Calculated properties

ZnTe with Ag impurities at 10^16.9 cm⁻³, grown at 520 °C under conditions corresponding to 1 on a scale from anion-poor (0) to anion-rich (1) by r²SCAN → log10 of the holes per cm³ 18.07, acceptor level 0.0702 eV, supersaturation -0.689 eV